In6AlGaN8 (Cm)
functional: GFN1-xTB (tight binding)
conventional cell volume: 427.1 Å³
number of formula units Z: 2

B1 strontium monoxide
functional: PET-OMAD-S (machine-learned potential)
conventional cell volume: 134.5 Å³
number of atoms in the cell: 8
volume per atom: 16.82 Å³

Hf2NbB4 (Immm)
functional: PET-MAD-S 1.6 (machine-learned potential)
conventional cell volume: 156.9 Å³
number of formula units Z: 2

Ti2VMoSe8 (Cm)
functional: rVV10
conventional cell volume (24 atoms): 525.1 Å³
volume per atom: 21.88 Å³

MoNF (P63mc)
functional: r2SCAN+D4
conventional cell volume: 73.08 Å³
number of formula units Z: 2

Mn2V2Cr3Ru (Pmmm)
functional: SevenNet-l3i5 (machine-learned potential)
conventional cell volume (Z = 1): 98.52 Å³

CaTiN2 (I-42d)
functional: PBEsol
conventional cell volume (16 atoms): 224.2 Å³

LaRu2Ge2 (I4/mmm)
functional: PBEsol
conventional cell volume: 183.3 Å³
number of formula units Z: 2

NaGaTe2 (I-42d)
functional: HSE06
conventional cell volume (Z = 4): 545.2 Å³

Ba4SnBi (I41/amd)
functional: r2SCAN
conventional cell volume (Z = 4): 1186 Å³

NaSr4SiS4 (I-4)
functional: r2SCAN
conventional cell volume: 2173 Å³
number of atoms in the cell: 80

Pd2Pt2Be3 (I4/mmm)
functional: r2SCAN
conventional cell volume (14 atoms): 165.3 Å³